Calculated properties

r2SCAN run on Cs2AuF6 (C2/m) finished: antiferromagnetic ordering temperature = 1.0 K, T_MFA = 1.8 K, Θ_CW = -2.6 K, bandwidth of the spin-wave dispersion = 1.1 meV, maximum magnon propagation speed = 0.82 km/s, lowest magnon velocity = 0.19 km/s